Simulation summary

| crystal | symmetry | functional | result |
|---|---|---|---|
| tetragonal Ca2LaY | P4mm | r²SCAN | principal component of the electric field gradient at the lanthanum site -2.58 ×10²¹ V/m²; asymmetry parameter of the electric field gradient at La 0.00; La NQCC (absolute value) 12.8 MHz; highest NQR transition frequency for La 2.75 MHz; principal component of the electric field gradient at the yttrium site 2.26 ×10²¹ V/m²; asymmetry parameter of the electric field gradient at Y 0.00 |
| tetragonal ZrIrPdGa | I-4m2 | r²SCAN | principal component of the electric field gradient at the zirconium site -2.09 ×10²¹ V/m²; asymmetry parameter of the electric field gradient at Zr 0.00; Zr NQCC (absolute value) 8.89 MHz; highest NQR transition frequency for Zr 2.67 MHz; asymmetry parameter of the electric field gradient at Pd 0.00 |